Calculated properties

formula & symmetry & theory & remark & result \\
\hline
3C-metallic silver & - & WC & doubtful & density of states N(E) averaged over approximately E$_F$ ± 0.2 eV 0.264 states/eV per atom \\
IrAgNiAl$_3$ & P4mm, No. 99 & PBEsol & - & density of states N(E) averaged over approximately E$_F$ ± 0.2 eV 0.257 states/eV per atom; Voigt–Reuss–Hill shear modulus 68.78 GPa; E$_{VRH}$ 180.2 GPa; elastic constant C$_{11}$ 274.1 GPa; elastic constant C$_{12}$ 103.0 GPa; elastic constant C$_{13}$ 134.8 GPa \\